At the PBE+D3(BJ) level, a 2D sheet of rhombohedral BiSbTe<sub>3</sub> (R3m) (2 layers) shows an energy of cleavage of 0.46 J/m2.
At the rev-vdW-DF2 level, a sheet of Hf3Se5S (P31m) (2 layers) shows an energy of cleavage of 0.32 J/m2.
At the rev-vdW-DF2 level, a sheet of In2TeSe (P3m1) (3 layers) shows an energy of cleavage of 0.27 J/m2.
According to PBE+D3(BJ), a 2D sheet of 4H-S<sub>2</sub>Sn (P6<sub>3</sub>mc) (2 layers) has an energy of cleavage of 0.33 J/m2.
At the r²SCAN+D3(BJ) level, a 2D sheet of rhombohedral Sb<sub>2</sub>SeTe<sub>2</sub> (R3m) (2 layers) shows an energy of cleavage of 0.38 J/m2.
According to DFT-LDA, a 2D sheet of tetragonal CuO<sub>2</sub>Sn (P4mm) (1 layer) has an energy of cleavage of 0.26 J/m2.
At the PBE+D3(BJ) level, a 2D sheet of monoclinic ordered AsSbSe<sub>1.5</sub>Te<sub>1.5</sub> (Cm) (2 layers) shows an energy of cleavage of 0.61 J/m2.
According to MACE-MPA-0+D3(BJ) (machine-learned potential), a 2D sheet of orthorhombic ordered SnS<sub>1.5</sub>Se<sub>0.5</sub> (Pmc2<sub>1</sub>) (2 layers) has an energy of cleavage of 0.38 J/m2.
At the PBE+D3(BJ) level, a 2D sheet of orthorhombic Bi<sub>2</sub>S<sub>3</sub> (1 layer) shows an energy of cleavage of 0.71 J/m2.
At the PBE+D3(BJ) level, a 2D sheet of orthorhombic S<sub>3</sub>TeVW (Pmn2<sub>1</sub>) (2 layers) shows an energy of cleavage of 0.65 J/m2.
At the PBE+D3(BJ) level, a 2D sheet of monoclinic CrO<sub>6</sub>Te (Pm) (1 layer) shows an energy of cleavage of 0.29 J/m2.
At the r²SCAN+D3(BJ) level, a 2D sheet of trigonal HSi (P-3m1) (2 layers) shows an energy of cleavage of 0.17 J/m2.
According to SevenNet-l3i5+D3(BJ) (machine-learned potential), a sheet of GaScO3 (P3m1) (4 layers) has an energy of cleavage of 0.89 J/m2.
At the r²SCAN+D3(BJ) level, a 2D sheet of trigonal GeSSe (P3m1) (1 layer) shows an energy of cleavage of 0.32 J/m2.
According to PBE+D3(BJ), a 2D sheet of trigonal MoSeTe (P-3m1) (4 layers) has an energy of cleavage of 0.56 J/m2.
At the DFT-LDA level, a 2D sheet of rhombohedral SSeW (R3m) (1 layer) shows an energy of cleavage of 0.22 J/m2.
According to r²SCAN+rVV10, a sheet of Ta2ZnS4 (P-3m1) (1 layer) has an energy of cleavage of 0.37 J/m2.
According to PBE+D3(BJ), a sheet of Sn4Se3S5 (Cm) (2 layers) has an energy of cleavage of 0.36 J/m2.
At the PBE+D3(BJ) level, a 2D sheet of monoclinic MoS<sub>6</sub>W<sub>2</sub> (Cm) (2 layers) shows an energy of cleavage of 0.57 J/m2.
According to PBE+D3(BJ), a 2D sheet of rhombohedral ordered In<sub>0.5</sub>Ga<sub>0.5</sub>Se (R3m) (3 layers) has an energy of cleavage of 0.32 J/m2.
At the PET-OMat-S+D3(BJ) (machine-learned potential) level, a 2D sheet of triclinic BrRe<sub>3</sub>Se<sub>2</sub>Te<sub>2</sub> (P-1) (1 layer) shows an energy of cleavage of 0.37 J/m2.
According to PET-OMAD-S+D3(BJ) (machine-learned potential), a sheet of W3MoS7Te (Cm) (1 layer) has an energy of cleavage of 0.87 J/m2.
According to DFT-LDA, a sheet of MoSSe (Pm) (1 layer) has an energy of cleavage of 0.33 J/m2.
According to DFT-LDA, a 2D sheet of rhombohedral MoS<sub>6</sub>Sn<sub>2</sub> (R-3) (1 layer) (remark: doubtful: the cell's symmetry or starting geometry may have kept it from a lower structure) has an energy of cleavage of 0.34 J/m2.
According to PBE+D3(BJ), a 2D sheet of beta-GaS (P6<sub>3</sub>/mmc) (3 layers) has an energy of cleavage of 0.29 J/m2.
At the PBE+D3(BJ) level, a sheet of WMoSe4 (C2/m) (1 layer) shows an energy of cleavage of 0.57 J/m2.
According to PET-OMAD-S+D3(BJ) (machine-learned potential), a 2D sheet of orthorhombic ordered Zr<sub>0.75</sub>Ti<sub>0.25</sub>Se<sub>2</sub> (Pmm2) (2 layers) has an energy of cleavage of 0.77 J/m2.
At the PBE+D3(BJ) level, a 2D sheet of monoclinic ordered GaTe<sub>0.5</sub>Se<sub>0.25</sub>S<sub>0.25</sub> (Cm) (2 layers) shows an energy of cleavage of 0.31 J/m2.
At the PET-MAD-S 1.6+D3(BJ) (machine-learned potential) level, a 2D sheet of rhombohedral Sb<sub>2</sub>Se<sub>2</sub>Te (R3m) (1 layer) shows an energy of cleavage of 0.37 J/m2.
At the r²SCAN+D3(BJ) level, a 2D sheet of monoclinic ordered SnS<sub>0.5</sub>Se<sub>1.5</sub> (Cm) (2 layers) shows an energy of cleavage of 0.30 J/m2.
At the PBE+D3(BJ) level, a 2D sheet of trigonal ordered GaTe<sub>0.5</sub>Se<sub>0.5</sub> (P3m1) (1 layer) shows an energy of cleavage of 0.31 J/m2.
According to PBE+D3(BJ), a 2D sheet of monoclinic S<sub>4</sub>SnTi (C2/m) (1 layer) has an energy of cleavage of 0.39 J/m2.